When cubic NiBa2TeO6 (space group Fm-3m) is calculated with HSE06 (remark: not the ground state), the unit cell volume (Z = 4) is 532.1 Å³.